First-principles data

We ran r²SCAN on Co2CuSi2 (P4/mbm, No. 127) and found that its unscreened plasma energy of free electrons is 3.52 eV, its least unscreened plasma energy over polarisations is 3.42 eV, its lowest plasmon is 20.83 eV, its sunlight absorbed by an opaque piece is 50 %, its daylight through a 10 nm film is 29 % and its width of hyperbolic range is 0.00 eV.
When GaPSc2 (Cmcm, No. 63) is calculated with r²SCAN, the unscreened plasma energy of free electrons is 3.10 eV, the least unscreened plasma energy over polarisations is 1.51 eV, the lowest plasmon is 16.17 eV, the sunlight absorbed by an opaque piece is 54 %, the daylight through a 10 nm film is 27 % and the width of hyperbolic range is 0.43 eV.
We ran r²SCAN on CaInNi2 (Pmma, No. 51) and found that its unscreened plasma energy of free electrons is 4.26 eV, its least unscreened plasma energy over polarisations is 3.83 eV, its lowest plasmon is 11.69 eV, its plasmonic quality −ε1/ε2 at 633 nm is 0.38, its sunlight absorbed by an opaque piece is 37 % and its daylight through a 10 nm film is 30 %.
When CuGa4RhY2 (Amm2, No. 38) is calculated with r²SCAN, the unscreened plasma energy of free electrons is 3.78 eV, the least unscreened plasma energy over polarisations is 2.97 eV, the lowest plasmon is 14.36 eV, the plasmonic quality −ε1/ε2 at 633 nm is 0.06, the sunlight absorbed by an opaque piece is 44 % and the daylight through a 10 nm film is 26 %.
When AsBi2Y3 (P-3m1, No. 164) is calculated with r2SCAN+rVV10, the unscreened plasma energy of free electrons is 2.36 eV, the least unscreened plasma energy over polarisations is 2.26 eV, the lowest plasmon is 15.43 eV, the sunlight absorbed by an opaque piece is 60 %, the daylight through a 10 nm film is 32 % and the width of hyperbolic range is 0.00 eV.
When Sb3Y2Zr (I4/mmm, No. 139) is calculated with r2SCAN+rVV10, the unscreened plasma energy of free electrons is 3.70 eV, the least unscreened plasma energy over polarisations is 3.63 eV, the lowest plasmon is 15.56 eV, the sunlight absorbed by an opaque piece is 57 %, the daylight through a 10 nm film is 32 % and the width of hyperbolic range is 0.00 eV.
When CuZn7 (Fm-3m, No. 225) is calculated with r²SCAN, the unscreened plasma energy of free electrons is 9.63 eV, the lowest plasmon is 12.07 eV, the plasmonic quality −ε1/ε2 at 633 nm is 2.5, the sunlight absorbed by an opaque piece is 13 %, the daylight through a 10 nm film is 18 % and the mean interband ε2 from 800 to 2500 nm is 44.
We ran r²SCAN on Mg4GaGe3 (Pmm2) and found that its unscreened plasma energy of free electrons is 4.52 eV, its least unscreened plasma energy over polarisations is 3.98 eV, its lowest plasmon is 14.48 eV, its sunlight absorbed by an opaque piece is 46 %, its daylight through a 10 nm film is 20 % and its width of hyperbolic range is 0.00 eV.
When ScRhIrZn (F-43m) is calculated with r²SCAN, the unscreened plasma energy of free electrons is 6.07 eV, the lowest plasmon is 13.99 eV, the plasmonic quality −ε1/ε2 at 633 nm is 0.16, the sunlight absorbed by an opaque piece is 41 %, the daylight through a 10 nm film is 27 % and the mean interband ε2 from 800 to 2500 nm is 20.
When B7CoTa3 (Cmcm, No. 63) is calculated with r²SCAN, the unscreened plasma energy of free electrons is 3.59 eV, the least unscreened plasma energy over polarisations is 3.43 eV, the plasmonic quality −ε1/ε2 at 633 nm is 0.04, the sunlight absorbed by an opaque piece is 38 %, the daylight through a 10 nm film is 17 % and the width of hyperbolic range is 0.00 eV.
We ran r²SCAN on Ta7Nb2 (P-3m1) and found that its unscreened plasma energy of free electrons is 7.30 eV, its lowest plasmon is 21.84 eV, its plasmonic quality −ε1/ε2 at 633 nm is 0.48, its sunlight absorbed by an opaque piece is 31 %, its daylight through a 10 nm film is 41 % and its width of hyperbolic range is 0.00 eV.
We ran r²SCAN on Ta3Fe (Pm-3n) and found that its unscreened plasma energy of free electrons is 2.00 eV, its lowest plasmon is 21.17 eV, its plasmonic quality −ε1/ε2 at 633 nm is 0.34, its sunlight absorbed by an opaque piece is 33 %, its daylight through a 10 nm film is 14 % and its mean interband ε2 from 800 to 2500 nm is 69.